Sn4TeSeS6 in R3m, no. 160 was studied in PET-OMAD-S (machine-learned potential), where its volume of the conventional unit cell (hexagonal axes) equals 878.4 Å³, its number of atoms in the cell equals 36 and its volume per atom equals 24.40 Å³.
In3PAs2 in P3m1, no. 156 was studied in GFN1-xTB (tight binding), where its unit cell volume (6 atoms) equals 165.1 Å³.
AlB2 in P6/mmm, no. 191 was studied in r2SCAN, where its unit cell volume (Z = 1) equals 25.35 Å³.
Within PBE+U, Eu2SrGe3O9 in C2/c, no. 15 is found to have a unit cell volume (60 atoms) of 995.4 Å³.
ScAl2BiO6 in R3, no. 146 was studied in PBEsol, where its volume of the conventional unit cell (hexagonal axes, 30 atoms) equals 311.4 Å³.
Mn4GeSi3 in R3 was studied in r2SCAN, where its volume of the unit cell (hexagonal axes) equals 293.0 Å³ and its number of atoms in the cell equals 24.
Within r2SCAN, Ga8Sb7N in F-43m, no. 216 is found to have a unit cell volume (Z = 4) of 1678 Å³.
Y4AsP2Se in P2/m, no. 10 was studied in r2SCAN, where its unit cell volume (Z = 1) equals 188.5 Å³.
Within PBEsol+D3, CsCdI2Br in Pmmm, no. 47 is found to have a cell volume of 184.6 Å³ and a number of atoms in the cell of 5.
Within PET-OMAD-S (machine-learned potential), Sn4TeSe3 in Pm-3m, no. 221 is found to have a unit-cell volume of 221.5 Å³ and a number of atoms in the cell of 8.
MnFe4Rh2 in I4/mmm was studied in r2SCAN, where its unit cell volume equals 181.3 Å³ and its number of atoms in the cell equals 14.
Within HSE06, LaMoN3 in P2_1/m, no. 11 is found to have a unit cell volume of 167.0 Å³, a number of formula units Z of 2 and a volume per atom of 16.70 Å³.
Ge3Sn in Fm-3m, no. 225 was studied in GFN1-xTB (tight binding), where its cell volume V equals 290.8 Å³, its number of formula units Z equals 4 and its volume per atom equals 18.17 Å³.
CuAu2Zn in P4mm, no. 99 was studied in r²SCAN+rVV10, where its unit cell volume equals 59.87 Å³, its number of atoms in the cell equals 4 and its volume per atom equals 14.97 Å³.
BaIrRhP2 in I-4m2, no. 119 was studied in LDA, where its volume of the conventional unit cell equals 190.2 Å³ and its number of atoms in the cell equals 10.
Within PET-OMat-S (machine-learned potential), Sc3Ti5N8 in R-3m, no. 166 is found to have a cell volume V (hexagonal axes, 48 atoms) of 490.5 Å³ and a volume per atom of 10.22 Å³.
Li4Ba3Bi4 in Immm, no. 71 was studied in r²SCAN+rVV10, where its cell volume (22 atoms) equals 662.4 Å³.
Within r2SCAN, Mg4MnB10 in P6/mmm, no. 191 is found to have a volume of the unit cell of 138.5 Å³ and a number of formula units Z of 1.
Within PET-OMat-S+D3(BJ) (machine-learned potential), Be2CdHgS4 in I-4 is found to have a volume of the conventional unit cell of 299.6 Å³ and a number of atoms in the cell of 16.
Sr2HgO3 in Amm2, no. 38 was studied in r2SCAN, where its unit-cell volume equals 653.0 Å³, its number of atoms in the cell equals 36 and its volume per atom equals 18.14 Å³.
ZrTi3Si4 in Pm, no. 6 was studied in MACE-MPA-0 (machine-learned potential), where its unit cell volume (8 atoms) equals 124.5 Å³.
Within r²SCAN+D3(BJ), TaReS2Te2 in P3m1, no. 156 is found to have a unit cell volume (Z = 1) of 132.4 Å³.
Within r2SCAN, CeTcB2 in Pnma, no. 62 is found to have a unit cell volume of 207.5 Å³ and a number of atoms in the cell of 16.
Within PET-OMat-S (machine-learned potential), Rh4IrPtAl6 in P4/mmm is found to have a volume of the unit cell of 165.1 Å³ and a number of formula units Z of 1.